First-principles data

Y3Tl (P63/mmc) by r²SCAN => unit cell volume 232.9 Å³, number of formula units Z 2
In2Te (P-3m1) by LDA => unit cell volume (Z = 1) 83.91 Å³, volume per atom 27.97 Å³
Y4MgZnSe8 (F-43m) by PET-OMAD-S (machine-learned potential) => unit cell volume (56 atoms) 1498 Å³, volume per atom 26.75 Å³
Mn4B3 (Pnma) by r²SCAN => unit cell volume 249.8 Å³, number of formula units Z 4
SrBaDySbO6 (F-43m) by PBE => unit cell volume 606.6 Å³, number of atoms in the cell 40
PbCl2-type barium chloride by r²SCAN+rVV10 => unit cell volume (12 atoms) 346.8 Å³
Ta4Ir (I4/m) by PBEsol => unit cell volume 168.1 Å³, number of formula units Z 2
potassium chloride by PBE+D3+SOC => unit cell volume 261.2 Å³, number of formula units Z 4
CuGaTeS (Cc) by HSE06 => unit cell volume (Z = 4) 367.2 Å³
HgZn4Te5 (R3m) by PBEsol => unit cell volume (hexagonal axes) 876.3 Å³, number of formula units Z 3
C2Cl4N3As (Cmcm) by r²SCAN+D3(BJ) => unit cell volume 800.1 Å³, number of formula units Z 4
Zr2MoGe6 (C222) by r²SCAN => unit cell volume 305.8 Å³, number of formula units Z 2, volume per atom 16.99 Å³
Er2CH2 (I-4m2) by PBEsol => unit cell volume 203.3 Å³, number of atoms in the cell 10, volume per atom 20.33 Å³
PdPt3GeSi3 (R3m) by r²SCAN => unit cell volume (hexagonal axes, 24 atoms) 363.5 Å³
BST50 (Fm-3m) by r²SCAN+D4 => unit cell volume 491.2 Å³, number of atoms in the cell 40
BaSr7Cu16Si8Se32 (I222) by r²SCANh => unit cell volume 3041 Å³, number of atoms in the cell 128, volume per atom 23.76 Å³